formula & space group & theory & result \\
\hline
AlBAsSb & Pmm2, #25 & r2SCAN meta-GGA & conventional cell volume (4 atoms) 83.34 Å³ \\
LaPtSi2 & Cmcm & HSE12s & conventional cell volume (Z = 4) 311.2 Å³; volume per atom 19.45 Å³ \\